[harmonic phonons (r2SCAN+U, with PBEsol+U's Born charges)] LiNi2O4 in No. 74: vibrational entropy at 298 K (r2SCAN+U) = 89.6 J/(mol K), lowest vibrational frequency among modes that double the unit cell (r2SCAN with Hubbard U, negative for an unstable mode) = 88 cm^-1, first phononic bandgap edge ratio f_upper/f_lower from r2SCAN+U (1 when there is no gap) = 1, highest Γ-point phonon frequency without LO-TO splitting (r2SCAN+U) = 677 cm^-1, largest imaginary phonon frequency (r2SCAN+U, reported as negative, 0 if none) = 0 cm^-1, lowest ω_opt(Γ) (r2SCAN+U, < 0 if imaginary) = 196 cm^-1